Simulation summary

According to r2SCAN, tetragonal Al4 Ir5 Sc1 [P4/mmm] has an average Bader charge of Sc of 1.61 e, an average Bader charge of Ir of -2.14 e and an average Bader charge of Al of 2.27 e.
At the r2SCAN+rVV10 level, the rhombohedral PdCoO2(01-12)/rhombohedral Ga7Te10(01-12) interface shows a shortest nearest-neighbor distance across the interface of 1.93 Å and an interface dipole (ID) of 0.370 eV.
At the HSE06 level, O(i) in foordite (SnNb2O6) (remark: further charges may be stable) shows a transition level (0/2-) above E_v of 1.58 eV and a transition level (0/2-) below E_c of 0.92 eV.
According to r2SCAN, Mo2AlC MAX phase [P6_3/mmc] has a K_0 of 209 GPa.
At the r2SCAN+rVV10 level, triclinic C16H20AuN4NaO4S6 [P-1] shows a 11 component of the elastic stiffness tensor in Voigt notation of 17.9 GPa, a 12 component of the elastic stiffness tensor in Voigt notation of 9.3 GPa, a 13 component of the elastic stiffness tensor in Voigt notation of 9.3 GPa, a 22 component of the elastic stiffness tensor in Voigt notation of 37.9 GPa, a 23 component of the elastic stiffness tensor in Voigt notation of 9.3 GPa and a 33 component of the elastic stiffness tensor in Voigt notation of 20.1 GPa.
At the HSE06 level, rhombohedral C2 Hf4 N5 Ti3 [R3m] shows a heat of formation of -1.58 eV/atom.
According to r2SCAN, monoclinic Ca4 Pt1 Rh1 [C2/c] has a density of states at the Fermi energy of 0.45 per eV per atom.
According to r2SCAN, SrFe2OSe2 [Pmmn] has a mean-field ordering temperature of 467 K and a θ_CW of -348 K.
At the r2SCAN level, cubic Ag1 Mg2 Nd1 [Fm-3m] shows a density of states at the Fermi energy of 0.38 per eV per atom.
According to r2SCAN, tetragonal Au4 Fe1 [I4/m] has a theoretical density of 16.76 g/cm^3, an energy relative to competing phases of 56 meV atom⁻¹, a cohesive energy (E_coh) of 3.59 eV/atom and an electronic density of states at the Fermi level N(E_F) of 0.42 per eV per atom.
At the r2SCAN+rVV10 level, monoclinic Cs1 Mn1 Se2 [C2/c] shows a ΔE_hull of 63 meV atom⁻¹, a cohesive energy (E_coh) of 3.49 eV/atom and a theoretical density of 4.46 g/cm^3.
At the PBEsol level, Pb3ZnSe2Te2 [R3m] shows an atomic volume of 28.2 A^3/atom.
According to r2SCAN+rVV10, NbB(010) (CrB type) covered by Os(0001) has an ideal work of separation of 5.39 J m-2, a work of adhesion (lesser of the work of separation and twice the metal surface energy) of 5.39 J m-2, a wetting angle θ of 61 degrees and a film–substrate separation of 2.27 Å.
At the r2SCAN+rVV10 level, triclinic C16H17IO3 [P-1] shows an electron effective mass in a direction tilted 17 degrees from the perpendicular to the ab plane of 3.8 m₀, an effective electron mass at 16° to the a direction of 6.3 m₀ and an electron effective mass at 3° from the normal to the ac plane of 15 m₀.
According to r2SCAN, hexagonal Au1 S2 Ta1 [P-6m2] has an average second-order on-site IFC of Au atoms of 99 N/m, an average second-order on-site IFC of Ta atoms of 347 N/m and an average second-order on-site IFC of S atoms of 240 N/m.
At the r2SCAN+rVV10 level, the tetragonal MnGa(001)/cubic C(100) interface shows a shortest nearest-neighbor distance across the interface of 1.96 Å.
At the r2SCAN level, LaAuAl [Imm2] shows a 11 component of the elastic stiffness tensor in Voigt notation of 148 GPa, a 12 component of the elastic stiffness tensor in Voigt notation of 47.4 GPa, a 13 component of the elastic stiffness tensor in Voigt notation of 55.8 GPa, a 22 component of the elastic stiffness tensor in Voigt notation of 108 GPa, a 23 component of the elastic stiffness tensor in Voigt notation of 55.9 GPa and a 33 component of the elastic stiffness tensor in Voigt notation of 108 GPa.
According to r2SCAN with HSE06 band edges, V(N) in monoclinic Ca5 N6 Si2 [C2/m] (4i site at (0.36, 0, 0.07)) (remark: further charges may be stable) has an emission bandwidth at 300 K for hole capture by a center of charge -1 of 0.56 eV.
At the r2SCAN level, tetragonal B1 Te2 Ti4 [I4/m] (remark: metallic, and in good metals electrons carry most of the heat) shows a Pugh's ductility index (B/G) of 1.56, a longitudinal sound velocity of 4.96 km s⁻¹, a S-wave velocity V_S of 2.92 km s⁻¹, a v_m of 3.24 km s⁻¹, a θ_Debye of 369 K and a κ_min of 0.88 W/m-K.
At the r2SCAN level, Rh6In2C [Fm-3m] (remark: metallic, and in good metals electrons carry most of the heat) shows a Pugh's ductility index (B/G) of 2.57, a longitudinal sound velocity of 5.51 km s⁻¹, a S-wave velocity V_S of 2.79 km s⁻¹, a v_m of 3.13 km s⁻¹, a θ_Debye of 385 K and a κ_min of 1.1 W/m-K.
At the PET-OMAD-S (machine-learned potential) level, tetragonal Al1 Nb1 O6 Sr2 [I4/m] (remark: without LO-TO splitting) shows a top zone-centre optical mode of 830 cm^-1.
At the r2SCAN shifted to the HSE06 gap level, RbSb(AsO4)2 [P-3] shows a refractive index extrapolated to infinite wavelength of 1.69, an ε_∞ of 2.85, a refractive index at 589 nm of 1.71, a long-wavelength birefringence of 0.052, a double refraction for 589 nm light of 0.057 and an Abbe's number of 41.
According to r2SCAN, tetragonal Ba3 F12 Sc2 [P4/mbm] (at 300 kelvin) has an upper cut-off frequency enclosing 50% of the integrated spectral thermal conductivity κ(ω) for 100 nm grains of 53 cm^-1 and an upper cut-off frequency enclosing 90% of the integrated spectral thermal conductivity κ(ω) for 100 nm grains of 278 cm^-1.
At the r2SCAN level, tetragonal Ni1 Ti2 Zn2 [P4/nmm] shows a plasma energy of 3.86 eV, a root-mean-square Fermi velocity of 3.88 ×10⁵ m/s, a resistivity–mean free path product (ρλ) of 13.7 ×10⁻¹⁶ Ω m², a minimum plasma frequency of 1.52 eV, a largest principal value of ω_p of 4.61 eV and a ρ_0λ along the best axis of 9.68 ×10⁻¹⁶ Ω m².